Calculated properties

With DFT-HSE06, we obtain for Rb2KIrCl6 in P-3m1, no. 164 a computed least direct gap of 3.61 eV, a computed band gap with spin-orbit coupling of 3.41 eV and a computed least direct gap with spin-orbit coupling of 3.41 eV. With DFT-HSE06, we obtain for CaThV2O8 in I-4m2, no. 119 a computed least direct gap of 4.56 eV, a computed band gap with spin-orbit coupling of 4.57 eV and a computed least direct gap with spin-orbit coupling of 4.57 eV. Calculations on CaSi(PO4)2 in P-3, no. 147 with DFT-HSE06 yield a computed least direct gap of 8.30 eV and a computed band gap with spin-orbit coupling of 7.89 eV. With DFT-HSE06, we obtain for Na3Y3NpTe8 in R-3m a computed least direct gap of 1.56 eV. Calculations on LiBa2B5O10 in P2_1/m, no. 11 with DFT-HSE06 yield a computed least direct gap of 6.96 eV and a computed band gap with spin-orbit coupling of 6.67 eV. Calculations on TaO2F in R32, no. 155 with DFT-HSE06 yield a computed least direct gap of 4.98 eV. When TaO2F (Pm-3m) is measured, the optical gap is 4.1 eV (powder, diffuse reflectance). With DFT-HSE06, we obtain for alpha-quartz-type AlPO4 a computed least direct gap of 7.80 eV and a computed band gap with spin-orbit coupling of 7.71 eV. Measurements on AlPO4 (phase not stated) find an optical gap of 8.1 eV. Calculations on MgMnO2 in R-3m with GW (G₀W₀@r2SCAN) yield a computed least direct gap of 3.90 eV, a computed band gap with spin-orbit coupling of 3.90 eV, a quasiparticle weight at valence top of 0.75 and a quasiparticle weight at conduction bottom of 0.82. Calculations on CsLaP4O12 in P21 with PBE0 yield a computed least direct gap of 7.94 eV. With DFT-HSE06, we obtain for Zn4In2AsPTe4 in Pmm2, no. 25 a computed least direct gap of 1.65 eV. With DFT-HSE06, we obtain for Cs2LiVI6 in C2/m, no. 12 a computed least direct gap of 1.85 eV and a computed band gap with spin-orbit coupling of 1.77 eV. Calculations on CaYF5 in C2/c, no. 15 with DFT-HSE06 yield a computed least direct gap of 9.44 eV and a computed band gap with spin-orbit coupling of 9.44 eV.